First-principles data

Formula; Space group; Method; Result
NpInCl5; C2/c; r²SCAN+rVV10; "convex hull distance ΔE_hull 189 meV atom⁻¹; cohesion energy 3.84 eV/atom; volumetric mass density 4.20 g/cm^3; formation energy with SOC -1.816 eV/atom"
TiBa4P4; P-43n; r²SCAN+rVV10; "mean Bader charge on barium atoms 1.34 e; mean Bader charge on titanium atoms 1.49 e; mean Bader charge on phosphorus atoms -1.72 e"